Computed values

Crystal & Symmetry & Theory & Result \\
\hline
CGa2Mn6 & P4/mmm, No. 123 & r2SCAN & unit cell volume (Z = 1) 119.4 Å³ \\
GeO6SiW & P2, No. 3 & PET-OMat-S (machine-learned potential) & unit cell volume (Z = 1) 151.0 Å³ \\
InSb & - & PET-OMAD-S+D3(BJ) (machine-learned potential) & unit cell volume (8 atoms) 266.7 Å³ \\
Fe2Nb3Pd & P4/mmm, No. 123 & PBEsol & unit cell volume (6 atoms) 86.85 Å³ \\
As8Ni9 & Fm-3m, No. 225 & PBEsol & unit cell volume 1059 Å³; number of atoms in the cell 68; volume per atom 15.58 Å³ \\
P2Ru2Ti & I4/mmm, No. 139 & PET-MAD-S 1.6 (machine-learned potential) & unit cell volume 141.1 Å³; number of atoms in the cell 10 \\
SnAsP & Pbam & r2SCAN+rVV10 & unit cell volume (Z = 8) 605.8 Å³ \\
α-O2Pb & Pbcn, No. 60 & r2SCAN+rVV10 & unit cell volume 162.3 Å³; number of formula units Z 4 \\
BaFe2O6Ti & Cm, No. 8 & r2SCAN+U & unit cell volume 1907 Å³; number of formula units Z 16; volume per atom 11.92 Å³ \\
cubic perovskite BaO3Ti & - & r2SCAN & unit cell volume (Z = 1) 64.26 Å³ \\
CeRu3Sc3 & R3m, No. 160 & r2SCAN & unit cell volume (hexagonal axes) 398.6 Å³; number of formula units Z 3 \\
BaCuFO & P4/nmm, No. 129 & SevenNet-0 (machine-learned potential) & unit cell volume (8 atoms) 130.4 Å³ \\
AsBeLi & P-6m2, No. 187 & r2SCAN+D3(BJ) & unit cell volume (3 atoms) 41.82 Å³ \\
C6Nb5Ta & P-6, No. 174 & MACE-MPA-0 (machine-learned potential) & unit cell volume 149.4 Å³; number of formula units Z 1 \\
DyIrSi & Pnma & r2SCAN & unit cell volume (12 atoms) 213.2 Å³; volume per atom 17.77 Å³ \\
Cu2HgS4Ti & I-42m, No. 121 & r2SCAN+rVV10 & unit cell volume (16 atoms) 318.5 Å³ \\